{"compound": "CsCoPuCl₆", "space_group": "C2", "method": "r2SCAN+U", "energy above the hull (EAH) [meV atom⁻¹]": 38, "ρ_calc [g/cm3]": 3.46}
{"compound": "Au₂HgGeS₂Te₂", "space_group": "Fmm2", "method": "r2SCAN+rVV10", "remark": "doubtful: it includes the strain energy of another functional's geometry", "formation energy per atom [eV/atom]": -0.07}
{"compound": "Fm3̄m AgCl(100)/F4̄3m GaAs(100) interface, coincidence cell 2", "method": "r2SCAN+rVV10", "work of separation [J/m^2]": 1.01, "d_min (film–substrate) [Å]": 2.56, "interfacial dipole [eV]": -0.594}
{"compound": "Ca₃PI₃", "space_group": "I4₁32", "system": "(310)-oriented surface, outermost layer half a layer of I, subsurface Ca", "method": "r2SCAN+rVV10", "energy of occupied surface states above the valence band maximum [eV]": 0.25, "mean in-plane tensile surface stress [N/m]": 0.3}
{"compound": "B4 ZnO", "system": "vacancy on the zinc sublattice next to zinc-site gallium", "method": "HSE06", "remark": "shallow levels aren't counted", "maximum stable charge [e]": 1, "lowest stable q [e]": -1}
{"compound": "SiO₂", "space_group": "P2₁/c", "system": "hole-type charge carriers", "method": "HSE06 + SOC", "thermoelectric power (TEP) at 900 K with doping of 1e+18 per cubic centimetre [μV/K]": 812, "thermoelectric power (TEP) at 900 K with doping of 1e+19 per cubic centimetre [μV/K]": 614, "thermoelectric power (TEP) at 900 K with doping of 1e+20 per cubic centimetre [μV/K]": 416, "thermoelectric power (TEP) at 900 K with doping of 1e+21 per cubic centimetre [μV/K]": 224}
{"compound": "Al₂Nb₃SeI₁₃", "space_group": "P1", "method": "r2SCAN+rVV10", "net spin moment [μB/atom]": 0.00}
{"compound": "Cs₂NaPuCl₆", "space_group": "Fm3̄m", "method": "r2SCAN+U", "plutonium site moment [Bohr magnetons]": 4.70}